DFT results

intermetallic Cs2ZnSn [Pmma] / r²SCAN / formation energy -0.14 eV/atom
Tl3Mo3Te4 [P63/m], no spin / r²SCAN / formation energy -0.36 eV/atom
MgBeF4 [I-4] / r²SCAN / formation energy -3.56 eV/atom
copper thorium nitride (CuTh2N3) [Immm] / r2SCAN+rVV10 / formation energy -1.36 eV/atom
Ba2SbBSe5 [P21/m] / r2SCAN+rVV10 / formation energy -1.21 eV/atom
KInSe2 [I4/mcm] / SCAN (remark: doubtful: it includes the strain energy of another functional's geometry) / formation energy -1.07 eV/atom
V5Si3 [P63/mcm] / r²SCAN / formation energy -0.56 eV/atom [experiment: V5Si3 (I4/mcm): formation enthalpy -110.5 kcal/mol (298 K)]
Ba2HgTe [Fm-3m] / PBEsol / formation energy -0.95 eV/atom
cobalt manganese selenide (Co7Mn2Se8) [I-4m2] / r²SCAN / formation energy -0.29 eV/atom
titanium tungsten boride (Ti2WB6) [C2/m] / r²SCAN / formation energy -0.82 eV/atom
intermetallic Rb3Pt2Au5 [Cmmm] / r²SCAN / formation energy -0.26 eV/atom
RuPo2 [Pnnm] / r2SCAN+rVV10 / formation energy -0.06 eV/atom